Compound; Symmetry; Case; Theory; r2SCAN plasma frequency [eV]
Mg-Ni-Pt compound Mg₄NiPt; I422, no. 97; spin-orbit: if heavy; the bands' velocities (r²SCAN, with PBEsol's spin-orbit correction); 3.85